DFT results

KICl2 in P63/mmc by MACE-MPA-0 (machine-learned potential) => unit cell volume 351.4 Å³, number of atoms in the cell 8, volume per atom 43.92 Å³
NASICON-type NaHf2(AsO4)3 by DFT (r2SCAN) => unit cell volume (hexagonal axes, 108 atoms) 1669 Å³, volume per atom 15.45 Å³
vacancy-ordered double perovskite Rb2TeBr6 in Fm-3m by vdW-DF3-opt2 => conventional cell volume 1216 Å³, number of atoms in the cell 36, volume per atom 33.79 Å³
NbAsO5 in P4/nmm by PET-MAD-S 1.6 (machine-learned potential) => cell volume V 182.6 Å³, number of atoms in the cell 14, volume per atom 13.04 Å³
BiSb3SeTe5 in Cm by PBE+D3(BJ) => volume of the conventional unit cell 622.2 Å³, number of formula units Z 2, volume per atom 31.11 Å³
Ba2CdP2 in Cmc21 by r2SCAN+rVV10 => volume of the unit cell (Z = 4) 605.0 Å³
Nb2Zn2Al in Cmmm by DFT (r2SCAN) => cell volume V (10 atoms) 158.2 Å³
HfNbC2 in P4/mmm by revPBE => cell volume V (4 atoms) 47.97 Å³
LaAcTi2O6 in Imm2 by DFT (r2SCAN) => cell volume V (Z = 2) 252.8 Å³
BaMg5Zn2 in Immm by DFT (r2SCAN) => unit cell volume (16 atoms) 399.7 Å³
VZrCN in P4/nmm by DFT (r2SCAN) => volume of the unit cell 86.63 Å³, number of atoms in the cell 8
FeAlGe in P4/nmm by MS-PBEl => cell volume (Z = 2) 84.59 Å³
ScPd4Pt in Cmmm by DFT (r2SCAN) => cell volume V 185.6 Å³, number of atoms in the cell 12, volume per atom 15.47 Å³
TaRu in Cmmm by hybrid DFT (HSE06) => unit cell volume 125.0 Å³, number of atoms in the cell 8
C18N2S2Br2F10 in P21/c by r2SCAN+rVV10 => unit-cell volume (68 atoms) 925.5 Å³, volume per atom 13.61 Å³
Ba2AuO2I in R-3m by PBEsol+U => cell volume (hexagonal axes, 18 atoms) 495.3 Å³